Task: estimate the r²SCAN shifted to the HSE06 gap result for Mg2Ba2B2TeO10 in Cmce.
Answer: refractive index in the long-wavelength limit 1.78, optical dielectric constant 3.17, real part of the complex refractive index at 589 nm 1.80, optical birefringence (λ → ∞) 0.031, 589 nm birefringence 0.033 and νd 55

Q: What does r²SCAN shifted to the HSE06 gap give for NaOsP2O8 in C2/m?
A: The refractive index in the long-wavelength limit is 1.97, the optical dielectric constant is 3.88, the real part of the complex refractive index at 589 nm is 2.15, the optical birefringence (λ → ∞) is 0.164, the 589 nm birefringence is 0.373 and the energy at which direct absorption first reaches 1 per micrometre is 2.35 eV.

Task: estimate the r²SCAN shifted to the HSE06 gap result for ordered Rb0.5K0.5ScS2 in P-6m2.
Answer: refractive index in the long-wavelength limit 2.24, optical dielectric constant 5.03, real part of the complex refractive index at 589 nm 2.37, optical birefringence (λ → ∞) 0.126, 589 nm birefringence 0.168 and νd 13

Task: estimate the r²SCAN+U shifted to the HSE06 gap result for MoUNa2O6 in P21/c.
Answer: refractive index in the long-wavelength limit 2.49, optical dielectric constant 6.18, real part of the complex refractive index at 589 nm 2.66, optical birefringence (λ → ∞) 0.058, 589 nm birefringence 0.792 and energy at which direct absorption first reaches 1 per micrometre 1.23 eV

Q: What does r²SCAN+U shifted to the HSE06 gap give for Mn2BiO6 in P-31m?
A: The refractive index in the long-wavelength limit is 2.96, the optical dielectric constant is 8.79, the real part of the complex refractive index at 589 nm is 2.99, the optical birefringence (λ → ∞) is 0.161, the 589 nm birefringence is 0.098 and the energy at which direct absorption first reaches 1 per micrometre is 1.53 eV.

Task: estimate the r²SCAN+rVV10 shifted to the HSE06 gap result for Sc2OCl2 in C2/m.
Answer: refractive index in the long-wavelength limit 2.73, optical dielectric constant 7.43, real part of the complex refractive index at 589 nm 2.55, optical birefringence (λ → ∞) 0.424, 589 nm birefringence 1.052 and energy at which direct absorption first reaches 1 per micrometre 0.63 eV

Q: What does r²SCAN+rVV10 shifted to the HSE06 gap give for C14H24Cu2O18 in P-1?
A: The refractive index in the long-wavelength limit is 1.68, the optical dielectric constant is 2.82, the real part of the complex refractive index at 589 nm is 1.71, the optical birefringence (λ → ∞) is 0.230, the 589 nm birefringence is 0.265 and the νd is 26.

Q: What does r²SCAN shifted to the HSE06 gap give for RhZnLi2F8 in Cmmm?
A: The refractive index in the long-wavelength limit is 1.66, the optical dielectric constant is 2.75, the real part of the complex refractive index at 589 nm is 1.76, the optical birefringence (λ → ∞) is 0.101, the 589 nm birefringence is 0.135 and the energy at which direct absorption first reaches 1 per micrometre is 2.21 eV.

Task: estimate the r²SCAN shifted to the HSE06 gap result for LiSCN in Pnma.
Answer: refractive index in the long-wavelength limit 1.93, optical dielectric constant 3.74, real part of the complex refractive index at 589 nm 1.99, optical birefringence (λ → ∞) 0.546, 589 nm birefringence 0.607 and νd 24

Task: estimate the r²SCAN shifted to the HSE06 gap result for SrEu2P2O8 in R-3m.
Answer: refractive index in the long-wavelength limit 1.78, optical dielectric constant 3.18, real part of the complex refractive index at 589 nm 1.81, optical birefringence (λ → ∞) 0.016, 589 nm birefringence 0.024 and νd 31

Task: estimate the r²SCAN shifted to the HSE06 gap result for BiLi2Na in Fm-3m.
Answer: refractive index in the long-wavelength limit 3.18, optical dielectric constant 10.1, real part of the complex refractive index at 589 nm 3.84, energy at which direct absorption first reaches 1 per micrometre 1.13 eV, calculated absorption edge offset above Eg 0.30 eV and energy at which direct absorption first reaches 10 per micrometre 2.14 eV

Q: What does r²SCAN shifted to the HSE06 gap give for CuGdOS in P4/nmm?
A: The refractive index in the long-wavelength limit is 2.52, the optical dielectric constant is 6.37, the real part of the complex refractive index at 589 nm is 2.67, the optical birefringence (λ → ∞) is 0.099, the 589 nm birefringence is 0.133 and the νd is 12.

Q: What does r²SCAN+rVV10 shifted to the HSE06 gap give for InYSe2 in R-3m?
A: The refractive index in the long-wavelength limit is 2.91, the optical dielectric constant is 8.48, the real part of the complex refractive index at 589 nm is 3.37, the optical birefringence (λ → ∞) is 0.186, the 589 nm birefringence is 0.366 and the energy at which direct absorption first reaches 1 per micrometre is 2.19 eV.

Q: What does r²SCAN shifted to the HSE06 gap give for Cu6Ag4F19 in I23?
A: The refractive index in the long-wavelength limit is 2.63, the optical dielectric constant is 6.90, the real part of the complex refractive index at 589 nm is 1.36, the energy at which direct absorption first reaches 1 per micrometre is 0.80 eV, the calculated absorption edge offset above Eg is 0.01 eV and the energy at which direct absorption first reaches 10 per micrometre is 0.82 eV.

Q: What does r²SCAN+rVV10 shifted to the HSE06 gap give for C2H8AuBrN4S2 in C2/c?
A: The refractive index in the long-wavelength limit is 1.94, the optical dielectric constant is 3.78, the real part of the complex refractive index at 589 nm is 2.01, the optical birefringence (λ → ∞) is 0.280, the 589 nm birefringence is 0.321 and the νd is 18.

Q: What does r²SCAN+rVV10 shifted to the HSE06 gap give for C4H4N6O2 in P21/c?
A: The refractive index in the long-wavelength limit is 1.82, the optical dielectric constant is 3.32, the real part of the complex refractive index at 589 nm is 1.88, the optical birefringence (λ → ∞) is 0.367, the 589 nm birefringence is 0.423 and the energy at which direct absorption first reaches 1 per micrometre is 2.79 eV.

Q: What does r²SCAN shifted to the HSE06 gap give for AlCuSiSe4 in I-4?
A: The refractive index in the long-wavelength limit is 2.51, the optical dielectric constant is 6.30, the real part of the complex refractive index at 589 nm is 2.67, the optical birefringence (λ → ∞) is 0.010, the 589 nm birefringence is 0.001 and the νd is 12.

Q: What does r²SCAN+rVV10 shifted to the HSE06 gap give for K6Br5Cl in C2/m?
A: The refractive index in the long-wavelength limit is 1.60, the optical dielectric constant is 2.56, the real part of the complex refractive index at 589 nm is 1.62, the optical birefringence (λ → ∞) is 0.000, the 589 nm birefringence is 0.000 and the νd is 40.

Q: What does r²SCAN+rVV10 shifted to the HSE06 gap give for ordered Cs1.5Rb0.5NpSe3 in C2/m?
A: The refractive index in the long-wavelength limit is 2.26, the optical dielectric constant is 5.10, the real part of the complex refractive index at 589 nm is 2.52, the optical birefringence (λ → ∞) is 0.206, the 589 nm birefringence is 0.459 and the energy at which direct absorption first reaches 1 per micrometre is 1.91 eV.

Q: What does r²SCAN shifted to the HSE06 gap give for Ta2SrBaO7 in Immm?
A: The refractive index in the long-wavelength limit is 2.02, the optical dielectric constant is 4.06, the real part of the complex refractive index at 589 nm is 2.06, the optical birefringence (λ → ∞) is 0.033, the 589 nm birefringence is 0.031 and the νd is 32.

Task: estimate the r²SCAN+U shifted to the HSE06 gap result for V2CoNi2O8 in Cmce.
Answer: refractive index in the long-wavelength limit 2.26, optical dielectric constant 5.11, real part of the complex refractive index at 589 nm 2.36, optical birefringence (λ → ∞) 0.047, 589 nm birefringence 0.048 and νd 15

Task: estimate the r²SCAN shifted to the HSE06 gap result for Ca4LiF10 in C2/m.
Answer: refractive index in the long-wavelength limit 1.50, optical dielectric constant 2.25, real part of the complex refractive index at 589 nm 1.52, optical birefringence (λ → ∞) 0.163, 589 nm birefringence 0.204 and νd 26

Task: estimate the r²SCAN+rVV10 shifted to the HSE06 gap result for Cs2Se5 in C2/m.
Answer: refractive index in the long-wavelength limit 2.79, optical dielectric constant 7.77, real part of the complex refractive index at 589 nm 3.74, optical birefringence (λ → ∞) 0.728, 589 nm birefringence 1.370 and energy at which direct absorption first reaches 1 per micrometre 1.68 eV

Task: estimate the r²SCAN shifted to the HSE06 gap+SOC result for FrPb2Cl5 in I4/mcm.
Answer: refractive index in the long-wavelength limit 2.03, optical dielectric constant 4.13, real part of the complex refractive index at 589 nm 2.11, optical birefringence (λ → ∞) 0.070, 589 nm birefringence 0.085 and νd 18